Computed values

When CdAgCu in I4mm is calculated with LDA, the N(E) within ~0.2 eV of E$_F$ is 0.261 states/eV per atom.

We ran r2SCAN on Nb$_6$Ta in #139 (+2.4% (001) biaxial strain) and found that its N(E) within ~0.2 eV of E$_F$ is 1.494 states/eV per atom and its average in-plane normal stress (+ tensile, − compressive) is 4.548 GPa.

We ran LDA on iron(II) sulfide in #187 (remark: not the ground state) and found that its N(E) within ~0.2 eV of E$_F$ is 1.018 states/eV per atom, its mean Fermi velocity ⟨v$_F$⟩ is 2.365 10⁵ m/s, its electron spin polarization in an energy window around E$_F$ is -49.91 %, its largest on-site spin moment is 1.679 μB, its magnetocrystalline anisotropy energy E$_{MCA}$ (positive favors an easy axis) is 0.377 meV per atom and its MAE density (easy axis if positive) is 4.997 MJ/m³. In experiments on FeS (NiAs type, P63/mmc), the magnetic anisotropy constant is 0.01 MJ/m³. In experiments on FeS (hexagonal), the ordered moment is 4 μB (for Fe, neutron diffraction).

When VTa$_3$C$_4$ in #221 (+0.8% uniaxial strain parallel to [001]) is calculated with AM05, the N(E) within ~0.2 eV of E$_F$ is 0.443 states/eV per atom.